## Cu2 Se1 Te2 in C2/m, on the lattice of Ag2Te2Se
HSE06 results
remark: without LO-TO splitting
highest-frequency Γ mode without LO–TO splitting: 155 cm^-1

## Ag3AsSe4 in P-43m
PBEsol results
remark: without LO-TO splitting
highest-frequency Γ mode without LO–TO splitting: 221 cm^-1

## C4H6CaN6O8P2 in P21/c
r2SCAN+rVV10 results
remark: without LO-TO splitting
highest-frequency Γ mode without LO–TO splitting: 3401 cm^-1

## Ba6MgAg intermetallic in I4/mmm
HSE03 results
remark: without LO-TO splitting
highest-frequency Γ mode without LO–TO splitting: 150 cm^-1